[r2SCAN with HSE06 band edges] tetragonal InGaN₂ (space group I4̄2d, no. 122), Ga on the In site, in equilibrium with the host's decomposition products: defect formation energy at the valence band maximum (q = 0) = 0.17 eV
[r2SCAN] Sr5PtAu (space group P21/m): theoretical band gap including spin-orbit coupling = 0.00 eV
[r2SCAN] orthorhombic LaRhIr (space group Imma, no. 74): 44 component of the elastic stiffness tensor in Voigt notation = 71.7 GPa, 55 component of the elastic stiffness tensor in Voigt notation = 72.2 GPa, 66 component of the elastic stiffness tensor in Voigt notation = 40.2 GPa
[r2SCAN+rVV10] monoclinic C₁₀H₁₀Br₄MnN₂ (space group C2/c, no. 15): 11 component of the elastic stiffness tensor in Voigt notation = 37.3 GPa, 12 component of the elastic stiffness tensor in Voigt notation = 14.1 GPa, 13 component of the elastic stiffness tensor in Voigt notation = 28.8 GPa, 22 component of the elastic stiffness tensor in Voigt notation = 50.7 GPa, 23 component of the elastic stiffness tensor in Voigt notation = 13.2 GPa, 33 component of the elastic stiffness tensor in Voigt notation = 43.0 GPa
[r2SCAN] CaN2 (space group C2/c): 44 component of the elastic stiffness tensor in Voigt notation = 64.0 GPa, 55 component of the elastic stiffness tensor in Voigt notation = 38.2 GPa, 66 component of the elastic stiffness tensor in Voigt notation = 48.8 GPa, 15 component of the elastic stiffness tensor in Voigt notation = -18.8 GPa, 25 component of the elastic stiffness tensor in Voigt notation = 22.3 GPa, 35 component of the elastic stiffness tensor in Voigt notation = 2.0 GPa
[r2SCAN+rVV10] P42/nmc HfO2(001) on R-3c IrF3(10-14): work of interfacial separation = 2.50 J/m^2, shortest nearest-neighbour distance across the interface = 2.00 Å, interface dipole potential = -0.84 eV
[HSE06] rhombohedral MnMo₄ (space group R3̄m, no. 166) (remark: not the ground state): theoretical bandgap energy = 0.00 eV
[r2SCAN] tetragonal Ti₂FeRh₂CuAl₂ (space group P4̄m2, no. 115): antiferromagnetic transition temperature = 415 K, mean-field estimate of the ordering temperature = 542 K, magnon band width = 487 meV, maximum spin-wave velocity = 90 km/s
[r2SCAN] tetragonal NdNi₂Sb₂ (space group P4/nmm, no. 129): ε″ (interband, 0.5 eV) = 50, ε″ (interband, 0.75 eV) = 47, ε″ (interband, 1 eV) = 26, ε″ (interband, 1.25 eV) = 20, ε″ (interband, 1.5 eV) = 20, ε″ (interband, 2 eV) = 18
[r2SCAN] Sr4PdAg3 (space group Pmm2): theoretical bandgap energy = 0.00 eV
[r2SCAN+rVV10] RbCaF₃(100) grown on SnO₂(100): work of interfacial separation = 0.896 J/m^2, shortest nearest-neighbour distance across the interface = 2.11 Å, interface dipole potential = -2.78 eV
[PBEsol+SOC] tetragonal CoNi₂Li (space group P4/mmm, no. 123): theoretical bandgap energy = 0.00 eV
[r2SCAN] trigonal La₃Pd₉PtB₂ (space group P3̄m1, no. 164): 5d orbital population per La atom (occupied states) = 1.9, occupied La 5d band center relative to the Fermi level = -3.12 eV, 4f orbital population per La atom (occupied states) = 0.2, occupied La 4f band center relative to the Fermi level = -2.77 eV, 4d orbital population per Pd atom (occupied states) = 9.2, occupied Pd 4d band center relative to the Fermi level = -3.49 eV
[r2SCAN+rVV10] R3c BiAlO3(11-20) on P2/c YTaO4(001): shortest nearest-neighbour distance across the interface = 1.86 Å
[r2SCAN] rhombohedral MgRh₂Sn₄ (space group R3̄m, no. 166): 4d-projected local density of states at the Fermi level per eV per rhodium atom = 0.41, 5s-projected local density of states at the Fermi level per eV per tin atom = 0.065, 5p-projected local density of states at the Fermi level per eV per tin atom = 0.40
[HSE06] rhombohedral CsRb₂UF₆ (space group R3, no. 146): theoretical bandgap energy = 1.39 eV
[r2SCAN] Na2BiF6 (space group P42/mnm): mean atoms-in-molecules (AIM) charge on Na = 0.91 e, mean atoms-in-molecules (AIM) charge on Bi = 2.55 e, mean atoms-in-molecules (AIM) charge on F = -0.73 e
[r2SCAN] cubic Sc₃O₄ (space group I4̄3m, no. 217): total magnetic moment per atom = 0.00 μB/atom
[r2SCAN with HSE06 band edges] monoclinic hafnia, substitutional La impurity at the Hf site: ZPL of the conduction-band-to-defect transition (initial charge state 0) = 4.90 eV, relaxation energy E_rel (electron capture, initial charge 0) = 1.24 eV, mean phonon energy ħω for electron capture at q = 0 = 54 meV, Huang–Rhys factor S (lower bound, electron capture, q = 0) = 22.7, classical electron capture barrier ΔE_b (initial charge 0) = 2.71 eV, luminescence band maximum for radiative capture of an electron by the defect with charge 0 = 3.66 eV
[r2SCAN+rVV10] monoclinic ScSbSe₃ (space group P2₁/m, no. 11): modulus of rigidity (G) = 17.2 GPa, tensile modulus = 44.0 GPa, Poisson ratio (ν) = 0.28, ρ = 5.10 g/cm³, incompressibility K = 30.4 GPa, A^U = 2.0
[r2SCAN] monoclinic LaMg₃Ga₂ (space group C2/m, no. 12): bulk modulus B = 54 GPa
[r2SCAN] tetragonal ScPaTi₂O₈ (space group I4̄, no. 82): energy separation between the two highest valence bands = 0.27 eV
[r2SCAN] monoclinic Mg₈Pd₂Bi (space group C2/m, no. 12): ħω_p (intraband, unscreened) = 4.80 eV, lowest bare plasma energy over all polarisations = 4.34 eV, lowest plasmon excitation energy = 11.65 eV, plasmonic FOM (−Re ε/Im ε) at 633 nm = 0.74, solar energy absorption of an opaque layer = 28 %, visible light transmittance of a 10 nm film = 23 %
[r2SCAN] tetragonal LaCuAlSi₂ (space group I4̄m2, no. 119): lightness in the CIE L*a*b* color space = 76, CIE 1976 a* coordinate = 5, b* value = 0.00, CIELAB chroma = 5
[HSE06] Ge3Si (space group Pmma): frequency of the lowest Γ-point optical mode (negative values denote imaginary frequencies) = 76.17 1/cm
[PBEsol] tetragonal CoCu₅ (space group P4/mmm, no. 123), uniaxial strain ∥ [001]: +2.25%, transverse dimensions constant: frequency of the lowest Γ-point optical mode (negative values denote imaginary frequencies) = 84.73 1/cm
[HSE06+SOC] Sr2SnO2Se2 (space group C2/m), electrons: maximum S²σ/τ at 300 K = 14 ×10¹⁰ W/(m K² s), maximum S²σ/τ at 600 K = 37 ×10¹⁰ W/(m K² s), maximum S²σ/τ at 900 K = 58 ×10¹⁰ W/(m K² s)
[r2SCAN+rVV10] Sr2CaSnSe4 (space group P2/m), at 600 K: κ_L = 1.2 W/(m K), lattice thermal conductivity κ_pure of isotopically pure material = 1.2 W/(m K), polycrystalline lattice thermal conductivity (100 nm grain size) = 1.1 W/(m K), lattice contribution to the thermal diffusivity = 0.86 mm²/s, volumetric heat capacity at constant volume = 1.44 MJ/(m³ K), heat-capacity-weighted anharmonic phonon linewidth as a percentage of frequency = 7.3
[r2SCAN with HSE06 band edges] CaSi₂/O-terminated diamond(111) (remark: this method failed its lab check): Schottky barrier to the conduction band = 2.47 eV, Schottky barrier to the valence band = 2.83 eV
[r2SCAN and PBEsol+U] orthorhombic AgCrHfSe₄ (space group Imma, no. 74): ε_s = 28.4
[r2SCAN+rVV10] monoclinic LiTlScCl₅ (space group C2/c, no. 15): E_above_hull = 35 meV per atom, E_coh = 3.92 eV atom⁻¹, ρ = 3.45 g/cm³, formation energy per atom including spin-orbit coupling = -2.056 eV atom⁻¹
[r2SCAN] monoclinic La₆AsP₂Sb₃ (space group C2/m, no. 12): ρ = 5.816 g/cm³, mean nearest-neighbor separation = 3.121 Å, lattice parameter a = 7.735 Å, lattice parameter b = 13.40 Å, c = 7.798 Å, interaxial angle β in the conventional cell = 109.3 degrees